Calculated properties

1. rubidium tetrachloroplatinate(II) (P4/mmm): r²SCAN+rVV10 magnetic moment 0.00 μB/formula unit
2. C4H12Cl2CuN20 (P4nc): PBEsol+D3(BJ) magnetic moment 1.00 μB/formula unit
3. alpha2-trititanium aluminide: r²SCAN magnetic moment 0.00 μB/formula unit
4. FeCoNi (Imm2): WC magnetic moment 4.84 μB/formula unit
5. trisodium arsenide (P63cm): HSEsol magnetic moment 0.00 μB/formula unit
6. K3Mo4O12 (R-3): r²SCAN+U (remark: the magnetic order is undecided) magnetic moment 3.00 μB/formula unit
7. Hg2SiTe4 (I-4): r²SCAN+rVV10 magnetic moment 0.00 μB/formula unit
8. Ta2Co3Si (P63/mmc): PBE magnetic moment 0.00 μB/formula unit